Calculated properties

Formula  Symmetry  Functional  Unit cell volume (Z = 1) [Å³]
Ti3Pd3GeSi2  P-62m  DFT-r2SCAN  135.7
YSc2InN4  P2/m  PET-MAD-S 1.6 (machine-learned potential)  100.1